Calculated properties

r2SCAN+rVV10 gives the (001) face of CsAg₃Se₂ (cesium silver selenide) [C2/m, #12] (terminated by Cs over Se, from the bulk band edges) a CBM depth below vacuum of 2.0 eV.